DFT results

r²SCAN predicts that BaLu2S4 in Pnma has a mean phonon frequency (Ba) of 94 cm-1, a mean phonon frequency (Lu) of 103 cm-1 and a mean phonon frequency (S) of 229 cm-1.

r2SCAN+rVV10 gives monoclinic TeSe2 in No. 5 a mean phonon frequency (Te) of 96 cm-1 and a mean phonon frequency (Se) of 125 cm-1.

r2SCAN+U predicts that rhombohedral MgMn2F6 in No. 148 has a mean phonon frequency (Mg) of 347 cm-1, a mean phonon frequency (Mn) of 201 cm-1 and a mean phonon frequency (F) of 278 cm-1.